DFT results

Crystal; Space group; Functional; Spectral extent of optical hyperbolicity [eV]; Interband ε2 averaged over 800–2500 nm
SrPtAgGa2; P4/nmm, #129; r2SCAN meta-GGA; 0.00; 41
HfTi4Cu; P4/mmm, #123; r2SCAN meta-GGA; 0.00; 50
Au4GaSn; C2/m; r2SCAN meta-GGA; 0.00; 44
NbNi9As2; P4/mmm, #123; r2SCAN meta-GGA; 0.00; 48
Ti4Nb4Zn; I4/mmm, #139; r2SCAN meta-GGA; 0.00; 58
ZnIn2Ga8; P4/mmm, #123; r2SCAN meta-GGA; 0.00; 104
Sc4Pt3Sn; R-3m, #166; r2SCAN meta-GGA; 0.00; 38
Sr2Ir2Al3; C2/m, #12; r2SCAN meta-GGA; 0.00; 33